Within optB86b-vdW, GaCl3 (space group C2/m) is found to have a total magnetic moment per atom of 0.00 μB/atom.